Computed values

Crystal, Space group, Method, "Minimum direct quasiparticle gap within a single spin channel (G_0W_0, HSE06 starting point) [eV]", Spin splitting of the conduction band edge (HSE06+G0W0) [eV], G0W0 quasiparticle band gap with an HSE06 starting point [eV], Valence band edge spin splitting (HSE06+G0W0) [eV]
HgNi₃O₄, "R3̄m, rhombohedral", G0W0 from HSE06, 1.50, 0.00, 1.49, 0.00
Ge2VO6, C2/c, G0W0 from HSE06, 3.47, 0.51, 3.43, 1.86